Simulation summary

Within r²SCAN, La2ScSi2 in P4/mbm, #127 is found to have an unscreened Drude plasma energy of 2.18 eV, a lowest unscreened intraband plasma energy over electric-field directions of 2.04 eV, a lowest bulk plasmon energy of 13.41 eV, a solar absorptance of an opaque sample of 50 %, a luminous transmittance of a 10 nm thick film of 27 % and a spectral extent of optical hyperbolicity of 0.00 eV.